DFT results

C11H17N5S2 (P-1) by HSE → calculated band gap 3.1 eV
ZrNbAl2 (P4/mmm) by r²SCAN → calculated band gap 0.0 eV
Ta8Mo (I4/mmm) by r²SCAN → calculated band gap 0.0 eV
PtTe5 (P2/m) by HSE → calculated band gap 0.0 eV
K5H4Br (R-3m) by DD-r2SCANH → calculated band gap 6.3 eV
Be31InTe32 (P-43m) by r²SCAN → calculated band gap 0.1 eV
ScTiCu4ZnAl (P4/mmm) by r²SCAN → calculated band gap 0.0 eV
HfNbBi (C2/m) by r²SCAN → calculated band gap 0.0 eV
LiAgSiSSe2 (P21) by SOGGA11-X → calculated band gap 4.8 eV
SrGe2Br6 (C2/m) by EV93 → calculated band gap 2.8 eV
MgZn2N2 (P-3m1) by HSE → calculated band gap 1.4 eV
KTlPdCl3Br (Pm) by HSE → calculated band gap 2.8 eV